Calculated properties

| Crystal | Symmetry | Functional | Volume of the unit cell [Å³] | Number of formula units Z |
|---|---|---|---|---|
| Zn2SSe | P-4m2 | Stillinger-Weber (force field) | 85.91 | 1 |